## P63/mcm Zr5Si3(0001) on P-3m1 La2O2Se(0001)
r2SCAN+rVV10 results
remark: this method failed a lab check: work of separation
ideal work of separation: 1.76 J/m^2

## Fm-3m Fe3Si(111) on R-3c Al2O3(0001)
r2SCAN+rVV10 results
remark: this method failed a lab check: work of separation
ideal work of separation: 1.86 J/m^2

## Pm-3m KZnF3(100) on Fd-3m Ge(100)
r2SCAN+rVV10 results
ideal work of separation: 0.84 J/m^2
closest atomic contact across the interface: 2.24 angstrom
potential step due to the interface dipole: -0.37 eV

## Fm-3m CaS(100) on I-4 ZnIn2Se4(001), lattice match 2
r2SCAN+rVV10 results
ideal work of separation: 0.818 J/m^2
closest atomic contact across the interface: 2.65 angstrom
potential step due to the interface dipole: -1.12 eV

## Fm-3m LiF(100) on P6_3/mmc K3P(10-11)
r2SCAN+rVV10 results
ideal work of separation: 0.232 J/m^2
closest atomic contact across the interface: 2.63 angstrom
potential step due to the interface dipole: 0.195 eV

## Im-3m Na(110) on Pm-3m TiIr3(111), lattice match 2
r2SCAN+rVV10 results
ideal work of separation: 1.67 J/m^2
closest atomic contact across the interface: 2.81 angstrom
work function difference (Na minus TiIr3): -2.21 eV

## Fm-3m Pt(111) on Cmcm BaPd(010)
r2SCAN+rVV10 results
ideal work of separation: 2.26 J/m^2
closest atomic contact across the interface: 2.78 angstrom
work function difference (Pt minus BaPd): 3.67 eV

## R3m NiS(11-20) on Fm-3m Cu(111)
r2SCAN+rVV10 results
ideal work of separation: 2.08 J/m^2
closest atomic contact across the interface: 2.29 angstrom

## Cu(001) bonded to LiCl(110) (rock salt structure)
r2SCAN+rVV10 results
remark: this method failed a lab check: a work of adhesion's change between two substrates
ideal work of separation: 0.58 J/m^2
adhesion work (no more than twice the surface energy of the metal): 0.58 J/m^2
contact angle: 135 degrees

## Cmcm LaRh(010) on I4/mmm WSi2(001)
r2SCAN+rVV10 results
ideal work of separation: 2.83 J/m^2
closest atomic contact across the interface: 2.27 angstrom
work function difference (LaRh minus WSi2): -1.76 eV

## F-43m InP(110) on Pca2_1 HfO2(110)
r2SCAN+rVV10 results
ideal work of separation: 0.879 J/m^2
closest atomic contact across the interface: 2.19 angstrom
potential step due to the interface dipole: 1.12 eV

## Pm-3m ScAl3(100) on R-3m CuGaO2(01-12)
r2SCAN+rVV10 results
remark: this method failed a lab check: work of separation
ideal work of separation: 1.77 J/m^2